First-principles data

1. V$_{2}$Fe$_{3}$Ge$_{2}$ (vanadium iron germanide) (space group #160), at a temperature of 300 K: r2SCAN median MFP of heat-carrying phonons 47 nm, median group velocity of heat-carrying phonons 3.6 km/s, τ$_{median}$ of heat-conducting phonons 12 ps
2. tetragonal double perovskite Cs$_{2}$AgAuCl$_{6}$, at a temperature of 300 K: r²SCAN+rVV10 median MFP of heat-carrying phonons 8.5 nm, median group velocity of heat-carrying phonons 1.5 km/s, τ$_{median}$ of heat-conducting phonons 4.8 ps
3. bismuthinite (Bi2S3) (space group Pnma), at 300 K: r²SCAN+rVV10 median MFP of heat-carrying phonons 15 nm, median group velocity of heat-carrying phonons 1.5 km/s, τ$_{median}$ of heat-conducting phonons 10 ps
4. indium oxyhydroxide (InO(OH)) (space group #31), at a temperature of 600 K: r2SCAN median MFP of heat-carrying phonons 23 nm, median group velocity of heat-carrying phonons 3.0 km/s, τ$_{median}$ of heat-conducting phonons 6.9 ps
5. LiAuF6 (space group R-3), at 300 K: r2SCAN median MFP of heat-carrying phonons 8.4 nm, median group velocity of heat-carrying phonons 1.6 km/s, τ$_{median}$ of heat-conducting phonons 5.1 ps
6. Cr$_{4}$SnSe$_{8}$ (chromium tin selenide) (space group #216), at a temperature of 600 K: r2SCAN median MFP of heat-carrying phonons 45 nm, median group velocity of heat-carrying phonons 2.0 km/s, τ$_{median}$ of heat-conducting phonons 17 ps
7. Mn2Se3S (space group Pm), at 300 K: r²SCAN+rVV10 median MFP of heat-carrying phonons 52 nm, median group velocity of heat-carrying phonons 2.3 km/s, τ$_{median}$ of heat-conducting phonons 19 ps
8. TiSn$_{7}$O$_{16}$ (titanium tin oxide) (space group #71), at a temperature of 600 K: r2SCAN median MFP of heat-carrying phonons 30 nm, median group velocity of heat-carrying phonons 3.6 km/s, τ$_{median}$ of heat-conducting phonons 8.1 ps
9. Ca$_{2}$Sb (calcium antimonide) (space group #139), at a temperature of 300 K: r²SCAN+rVV10 median MFP of heat-carrying phonons 20 nm, median group velocity of heat-carrying phonons 2.5 km/s, τ$_{median}$ of heat-conducting phonons 8.3 ps
10. Sm$_{3}$RuO$_{7}$ (samarium ruthenium oxide) (space group #38), at a temperature of 300 K: r2SCAN median MFP of heat-carrying phonons 22 nm, median group velocity of heat-carrying phonons 2.8 km/s, τ$_{median}$ of heat-conducting phonons 7.5 ps
11. cubic spinel zinc germanate, at a temperature of 300 K: r2SCAN median MFP of heat-carrying phonons 70 nm, median group velocity of heat-carrying phonons 3.7 km/s, τ$_{median}$ of heat-conducting phonons 14 ps
12. K3Ca2RuO6 (space group C2/m), at 600 K: r2SCAN median MFP of heat-carrying phonons 13 nm, median group velocity of heat-carrying phonons 3.3 km/s, τ$_{median}$ of heat-conducting phonons 3.6 ps